{"compound": "Sc3SiC", "space_group": "Pm-3m", "method": "r2SCAN", "field gradient Vzz (Sc) [×10²¹ V/m²]": -12.4, "field gradient's asymmetry (Sc)": 0.00, "quadrupole coupling size (Sc) [MHz]": 66.0, "highest NQR line (Sc) [MHz]": 14.1, "field gradient Vzz (Si) [×10²¹ V/m²]": 0.00, "field gradient Vzz (C) [×10²¹ V/m²]": 0.00}
{"compound": "amorphous Al–Ti–Zr–Bi–O (19.3 at.% Al, 9.6 at.% Ti, 4.8 at.% Zr, 3.3 at.% Bi and 62.9 at.% O)", "method": "r²SCAN+rVV10", "remark": "a learned potential made the glass", "density [g/cm³]": 4.433, "Young's modulus [GPa]": 125.691, "mean coordination of the cations": 5.291, "mean bond length [Å]": 1.951, "formation energy [eV/atom]": -3.150}
{"compound": "ZnAuSr", "space_group": "Pnma, orthorhombic", "method": "r2SCAN", "resistivity times mean free path along worst axis [×10⁻¹⁶ Ω m²]": 23.8}
{"compound": "Ni3FeSn2P6O24", "space_group": "R3, rhombohedral", "method": "r²SCAN+U", "nearest neighbours (P–O) [Å]": 1.49, "nearest neighbours (Fe–O) [Å]": 1.89, "nearest neighbours (Ni–O) [Å]": 1.94, "nearest neighbours (Sn–O) [Å]": 2.08}
{"compound": "In2PtIrMg4", "space_group": "P-6m2, hexagonal", "method": "HSE06", "remark": "doubtful: it includes the strain energy of another functional's geometry", "formation energy [eV per atom]": -0.52}
{"compound": "SnAlSbO6", "space_group": "P-31c, trigonal", "system": "N-on-O substitution", "method": "DD-RSH-CAM", "transition level above valence band (+3/+2) [eV]": 1.12, "transition level below conduction band (+3/+2) [eV]": 3.86, "transition level above valence band (0/-1) [eV]": 4.12, "transition level below conduction band (0/-1) [eV]": 0.85}
{"compound": "BaMg9In3", "space_group": "C2/m", "method": "r2SCAN", "field gradient Vzz (Ba) [×10²¹ V/m²]": -2.64, "field gradient's asymmetry (Ba)": 0.04, "quadrupole coupling size (Ba) [MHz]": 15.1, "highest NQR line (Ba) [MHz]": 7.55}
{"compound": "InY2CaO", "space_group": "P4/mmm, tetragonal", "method": "r2SCAN", "states at the Fermi level [per eV per atom]": 0.40}
{"compound": "Ni2Ti", "space_group": "Cmcm, orthorhombic", "method": "PBEsol", "density of states within about 0.4 eV of the Fermi level [states/eV per atom]": 0.848, "shear modulus (Hill average) [GPa]": 62.05, "Young's modulus (Hill average) [GPa]": 168.2, "highest zone-centre vibration of the computed cell [cm⁻¹]": 287.4, "Poisson's ratio (Hill average)": 0.355, "longitudinal speed of sound in a polycrystal [km/s]": 6.003}
{"compound": "Ni2Mn", "space_group": "P4/mmm, tetragonal", "method": "r2SCAN", "volume [Å³ per atom]": 11.4}
{"compound": "Sn8CoFe3", "space_group": "P422, tetragonal", "method": "PET-OMat-S (machine-learned potential)", "remark": "not the ground state", "shear modulus (Hill average) [GPa]": 51.98, "Young's modulus (Hill average) [GPa]": 126.7, "highest zone-centre vibration of the computed cell [cm⁻¹]": 194.7, "energy of mixing from FeSn2 and CoSn2 in the I4/mcm structure [meV/atom]": 15.26, "Poisson's ratio (Hill average)": 0.219, "longitudinal speed of sound in a polycrystal [km/s]": 4.124}
{"compound": "SrMn4Sb12", "space_group": "Im-3", "method": "r2SCAN", "sizes of spin moments (with spin-orbit coupling, Mn) [μB]": 3.68}
{"compound": "Sr7SiN6", "space_group": "Pbcn, orthorhombic", "method": "r2SCAN", "shear modulus [GPa]": 44, "Young's modulus [GPa]": 109}
{"compound": "Nb2Au3Ag3Te8", "space_group": "R3m, rhombohedral", "system": "temperature: 300", "method": "r²SCAN+rVV10", "lattice thermal conductivity along c at 300 K by the Boltzmann equation in r2SCAN [W/(m K)]": 1.99}
{"compound": "hcp Zn", "space_group": "P63/mmc", "method": "revTPSS, Reuss's bound, as under hydrostatic pressure", "bulk modulus [GPa]": 88, "experimental value": "bulk modulus = 69.6 GPa (polycrystal, 293 K)"}
{"compound": "NiZr6Sb2", "space_group": "P-62m, hexagonal", "method": "r2SCAN", "elastic constant (C11) [GPa]": 211, "elastic constant (C12) [GPa]": 80.1, "elastic constant (C13) [GPa]": 85.1, "elastic constant (C33) [GPa]": 172, "elastic constant (C44) [GPa]": 80.4}
{"compound": "ZnPd2Y3", "space_group": "P4/mmm, tetragonal", "method": "r2SCAN", "unscreened plasma energy of free electrons [eV]": 4.54, "least unscreened plasma energy over polarisations [eV]": 3.23, "lowest plasmon [eV]": 11.51, "plasmonic quality −ε1/ε2 at 633 nm": 0.55, "sunlight absorbed by an opaque piece [%]": 40, "daylight through a 10 nm film [%]": 47}
{"compound": "ZnSb2", "space_group": "P2_1/c, monoclinic", "system": "p-type carriers", "method": "r²SCAN + spin-orbit coupling", "remark": "The undoped crystal's own electrons and holes change the coefficient by 10 μV/K or more up to 10¹⁸ per cm³ at 600 K and up to 10¹⁹ at 900 K, and the second set's often at heavier doping and lower temperature too. Those values hang on the gap, and on giving electrons and holes the same relaxation time. r2SCAN usually makes a gap too narrow. HSE06 gives these bands a gap of 0.80 eV", "Seebeck coefficient at 900 K (doping 1e+18 per cm³) [μV/K]": 96, "Seebeck coefficient at 900 K (doping 1e+19 per cm³) [μV/K]": 315, "Seebeck coefficient at 900 K (doping 1e+20 per cm³) [μV/K]": 185, "Seebeck coefficient at 900 K (doping 1e+21 per cm³) [μV/K]": 54}
{"compound": "TeSe2", "space_group": "P-3m1, trigonal", "method": "HSE06", "calculated band gap [eV]": 0.37}
{"compound": "Fe2Hf3Si3", "space_group": "Cmcm, orthorhombic", "method": "r2SCAN", "magnetic moment [μB per atom]": 0.00}
{"compound": "AsO2", "space_group": "Pnma", "method": "r²SCAN and r²SCAN+rVV10", "highest polar longitudinal frequency [cm-1]": 967}
{"compound": "La0.5Bi0.5Sc0.5In0.5O3/KTaO3, pseudomorphic on KTaO3(001)", "method": "a dielectric-dependent hybrid + spin-orbit coupling", "hole barrier from the first layer into the second [eV]": 0.892, "calculated first layer's gap [eV]": 4.046, "calculated second layer's gap [eV]": 3.775}
{"compound": "CuPdPtHf", "space_group": "I-4m2, tetragonal", "system": "+2.4% biaxial strain parallel to (001), zero out-of-plane strain", "method": "r2SCAN", "remark": "without LO-TO splitting", "highest zone-center phonon [cm⁻¹]": 160}
{"compound": "Al3Ga7", "space_group": "C2/m, monoclinic", "method": "r2SCAN", "elastic constant (C46) [GPa]": 6.7}
{"compound": "Sn3Ni12V", "space_group": "P4/mmm, tetragonal", "method": "r2SCAN", "mean Bader charge (V) [e]": 1.16, "mean Bader charge (Ni) [e]": -0.24, "mean Bader charge (Sn) [e]": 0.56}
{"compound": "NbTiCN", "space_group": "P2_1/m, monoclinic", "method": "HISS", "calculated band gap [eV]": 0.00}
{"compound": "Ir2CeP2", "space_group": "P4/nmm, tetragonal", "method": "r2SCAN", "remark": "metallic, and in good metals electrons carry most of the heat", "bulk over shear modulus": 2.02, "longitudinal sound speed [km/s]": 5.16, "transverse sound speed [km/s]": 2.82, "mean sound speed [km/s]": 3.14, "Debye temperature [K]": 367, "minimum lattice thermal conductivity [W/(m K)]": 0.93}
{"compound": "K2ThNpTe4", "space_group": "P2/m", "method": "r²SCAN+rVV10", "magnetic moment [μB per atom]": 0.00}
{"compound": "Hg2PtCu3", "space_group": "P-3m1", "method": "PBEsol", "volume [Å³ per atom]": 14.7}
{"compound": "YbFeO2H2Cl2", "space_group": "Cm, monoclinic", "method": "r²SCAN+U+rVV10", "site moments (Yb) [μB]": 0.09, "site moments (Fe) [μB]": 3.46}
{"compound": "LiNa3TeO5", "space_group": "P-1, triclinic", "method": "r2SCAN", "hole mass (at 13° from the normal to the ac plane) [m_e]": 6.7, "hole mass (at 9° from c) [m_e]": 8.2, "hole mass (at 23° from the normal to the bc plane) [m_e]": 23}
{"compound": "Bi2NiMnO6", "space_group": "R3", "method": "r²SCAN+U", "magnetic moment [μB per atom]": 0.50, "experimental value": "Bi2NiMnO6 (C2): saturation moment per atom = 0.4 μB (bulk)"}